crystal	space group	case	method	remark	result
Rb4La3USe8	R-3m	-	r²SCAN+rVV10 shifted to the HSE06 gap	-	computed absorption edge offset above Eg 0.02 eV; threshold energy for direct absorption of 10 per micrometer 3.87 eV; 589 nm absorption coefficient due to k-conserving transitions 2.6 per μm; theoretical maximum power conversion efficiency of a 0.5 μm thick solar cell from direct absorption 29.0 %
Mo3S3Se2Te	Cm	biaxially strained by +1.5% in the (001) plane	rVV10	-	lowest Γ-point phonon frequency excluding acoustic modes (imaginary reported as negative) 87.16 1/cm
orthorhombic ZrTe5 (021) grown on cubic InSb (110)	-	-	r²SCAN+rVV10	this method failed a lab check: work of separation	separation work 0.322 J/m²
Fe5Ni6Al	Immm	-	r²SCAN	-	enthalpy of formation -0.18 eV/atom
Zn2GeSiAs4	I-42m	-	PET-OMat-S (machine-learned potential)	-	elastic stiffness coefficient c44 53.01 GPa; Poisson's ratio (Hill) 0.243; longitudinal sound velocity vl (polycrystalline) 4.852 km/s; polycrystalline transverse sound velocity 2.827 km/s; ΘD (elastic) 328.8 K
Ca2TeO5	C2/c	-	r²SCAN	-	rms vibrational amplitude of Ca in the a direction at 298 K 0.080 Å; root-mean-square displacement of calcium atoms along b at 298 K 0.078 Å; root mean square atomic displacement (Ca, ∥ c, 298 K) 0.080 Å; rms vibrational amplitude of Te in the a direction at 298 K 0.057 Å; root-mean-square displacement of tellurium atoms along b at 298 K 0.055 Å; root mean square atomic displacement (Te, ∥ c, 298 K) 0.052 Å
La4Co2ZnCd2	Pm	-	GGA-PBEsol	-	electronic DOS in a window of about ±0.4 eV centered on the Fermi energy 0.891 states/eV per atom
YCo2Ge2	I4/mmm	(001) plane strained biaxially by +3%, remaining dimensions unchanged	MACE-MPA-0 (machine-learned potential)	-	lowest Γ-point phonon frequency excluding acoustic modes (imaginary reported as negative) 91.11 1/cm
Fe2NiB	I-4	(141) surface	r²SCAN	-	specific surface energy 2.62 J/m²
Ba3Co(CN)3(0001) slab	P6_3/m	Ba3Co(CN)3-terminated, with Ba3Co(CN)3 beneath	r²SCAN	-	outward displacement of the outermost Ba atoms relative to the slab centre -0.08 Å; outward displacement of the outermost Co atoms relative to the slab centre -0.18 Å; outward displacement of the outermost C atoms relative to the slab centre 0.00 Å; outward displacement of the outermost N atoms relative to the slab centre 0.00 Å
MgVO2	C2/m	-	the RPA on the spins' coupling (on r²SCAN+U's orbitals)	-	RPA energy difference ΔE = E(AFM) − E(FM) -394 meV per magnetic atom
TaWMoRu	F-43m	-	LDA	-	enthalpy of formation -0.08 eV/atom